crystal  symmetry  case  functional  plasma energy ħω_p calculated with r2SCAN, including any SOC shift [eV]
KSc2Te3  P-3m1  spin-orbit: if heavy  the bands' velocities (r2SCAN, with PBEsol's spin-orbit correction)  2.47